DFT results

r2SCAN gives K₅ScO₄ in Pmmn (temp. 300 K) a κph ∥ a of 2.3 W/(m K), a lattice contribution to the b-axis thermal conductivity of 2.0 W/(m K) and a phonon thermal conductivity parallel to c of 1.6 W/(m K).